We ran PET-MAD-S 1.6 (machine-learned potential) on Ga3In4P7 [#160] and found that its unit cell volume (hexagonal axes, Z = 3) is 980.6 Å³ and its volume per atom is 23.35 Å³.
We ran r2SCAN on ordered GaAs0.25P0.75 [#215] and found that its cell volume V is 166.7 Å³, its number of atoms in the cell is 8 and its volume per atom is 20.84 Å³.
When La3ZnGa2 [P4/mmm] is calculated with r2SCAN, the unit cell volume (6 atoms) is 160.6 Å³ and the volume per atom is 26.77 Å³.
We ran r2SCAN on Al [#71] and found that its cell volume V (90 atoms) is 1543 Å³.
We ran r2SCAN on Ga2Zr [#65] and found that its unit cell volume is 212.5 Å³, its number of formula units Z is 4 and its volume per atom is 17.71 Å³.
When Sc3GaN4 [P-6m2] is calculated with PBEsol, the unit cell volume is 101.4 Å³ and the number of formula units Z is 1.
When AlAsB3P3 [#25] is calculated with r2SCAN, the volume of the conventional unit cell (8 atoms) is 113.0 Å³.
When B20 AlPt [#198] is calculated with PET-OMAD-S (machine-learned potential), the unit-cell volume is 115.2 Å³ and the number of formula units Z is 4.
When kesterite Cu2Se4SiZn is calculated with r2SCAN, the unit cell volume is 337.8 Å³ and the number of atoms in the cell is 16.
We ran r2SCAN on Al2Fe5Si [#139] and found that its cell volume (16 atoms) is 189.8 Å³.
We ran GFN1-xTB (tight binding) on RhRu7 [#38] and found that its unit cell volume is 225.7 Å³ and its number of atoms in the cell is 16.
We ran PET-MAD-S 1.6 (machine-learned potential) on CuGa4Y5 [#123] and found that its cell volume V is 223.2 Å³ and its number of formula units Z is 1.